DFT results

1. Ca0.5Pb0.5SnO3/PbSnO3 on PbSnO3(001): a dielectric-dependent hybrid+SOC (remark: this method failed a lab check: barrier for electrons) conduction-band offset (PbSnO₃ minus Ca₀.₅Pb₀.₅SnO₃) -0.277 eV
2. RbGaThBr6 in P-31c: hybrid DFT (HSE06) calculated minimum direct band gap 4.49 eV, calculated Eg^SOC 4.42 eV, calculated lowest direct bandgap including spin-orbit interaction 4.42 eV
3. Rb₅ClI₄(001) surface in Immm, 12.7-Å-thick slab: DFT (r2SCAN) mean distance to the closest neighbouring atom 3.556 Å, vertical distance between the film's topmost and bottommost nuclei 10.16 Å, shortest nearest-neighbor distance 3.439 Å
4. BiAs in Fm3̄m: r²SCAN+rVV10 atomic volume 26.5 A^3/atom
5. Ba3Pd4Ag2 in C2/m: DFT (r2SCAN) modulus of elasticity in shear 17.5 GPa, Young's modulus E 47.4 GPa, lateral contraction ratio ν 0.35, density 7.51 g/cm^3, bulk modulus (K) 52.8 GPa, universal anisotropy factor AU 1.5
6. Sr₃TaO₅ in P3: DFT (r2SCAN) (remark: the magnetic order is undecided) magnetic moment 0.04 μ_B/atom
7. TlLuCl₆ in R3̄: hybrid DFT (HSE06) calculated band-gap energy 3.13 eV
8. HfMoC₂ in R3̄m: DFT (r2SCAN) density 10.99 g/cm^3, decomposition energy (negative if stable) 110 meV atom⁻¹, E_coh 7.35 eV atom⁻¹, total density of states (TDOS) at EF 0.30 per eV per atom
9. InScCu2O2Te2 in P4mm, at 15 GPa: DFT (PBEsol) (remark: without LO-TO splitting) highest phonon wavenumber at q = 0 (without LO–TO splitting) 565 1/cm
10. MgVP2O7 in P-1: r²SCAN+U elastic tensor component C24 -31.2 GPa, elastic tensor component C25 -0.3 GPa, elastic tensor component C26 -7.7 GPa, elastic tensor component C34 -29.8 GPa, elastic tensor component C35 2.8 GPa, elastic tensor component C36 -10.1 GPa
11. Bi2GeO5 in Cmc21, Bi on Ge's site, in the growth that favours it most: r²SCAN with HSE06 band edges formation energy E_f of the defect with charge +1 for a Fermi level at the top of the valence band 0.73 eV, formation energy E_f of the defect with charge 0 for a Fermi level at the top of the valence band 1.62 eV, formation energy E_f of the defect with charge -1 for a Fermi level at the top of the valence band 2.87 eV
12. Ru₂CuAl₉ in P3̄m1: PET-OMat-S (machine-learned potential) atomic volume 14.5 A^3/atom
13. Ni₈Ir in I4/mmm: DFT (r2SCAN) magnetic moment 0.80 μ_B/atom
14. BiHfSe in P3m1: r²SCAN+rVV10 free-carrier plasma energy without interband screening 3.93 eV, minimum unscreened plasma energy over polarizations 0.82 eV, lowest plasmon energy ħω_pl 17.13 eV, interband absorption edge 0.72 eV, solar-weighted absorptance of an optically thick sample 47 %, daylight transmission at 10 nm thickness 34 %
15. HfGe in Pnma, P at infinite dilution: DFT (r2SCAN) solution enthalpy ΔH_sol of phosphorus -0.59 eV, enthalpy of solution of P at saturation 0.95 eV, lattice volume change per dissolved phosphorus atom -2.5 Å³, excess of the dissolution enthalpy at saturation over its element-referenced value 1.54 eV
16. Hf2SiC in P63/mmc: MACE-MPA-0 (machine-learned potential) (remark: without LO-TO splitting) highest phonon wavenumber at q = 0 (without LO–TO splitting) 480 1/cm